Calculated properties

Ni2TaB4 (Immm) was studied in HSE06, where its average DOS within approximately ±0.2 eV of the Fermi level equals 0.251 states/eV per atom.

Within rev-vdW-DF2, VPtTe4 (P2/m) is found to have an average DOS within approximately ±0.2 eV of the Fermi level of 0.612 states/eV per atom, a spin polarisation near the Fermi level of 48.38 % and a maximum local spin moment of 1.578 Bohr magnetons.

Within LDA (VWN), Pt3YP (P4mm) ((001) in-plane biaxial strain of -2%) is found to have an average DOS within approximately ±0.2 eV of the Fermi level of 0.394 states/eV per atom.

In2Al2YLa (P-3m1) (same cell size and shape as LaYZn2In2) was studied in WC, where its average DOS within approximately ±0.2 eV of the Fermi level equals 0.501 states/eV per atom.

TaSi4C5 (P3m1) was studied in GFN1-xTB (tight binding), where its average DOS within approximately ±0.2 eV of the Fermi level equals 0.320 states/eV per atom.

Within MS2, Y2SiSe (P4/mmm) (same cell size and shape as Sc2SiSe) is found to have an average DOS within approximately ±0.2 eV of the Fermi level of 0.188 states/eV per atom and a Fermi velocity averaged over the Fermi surface of 6.160 10⁵ m/s.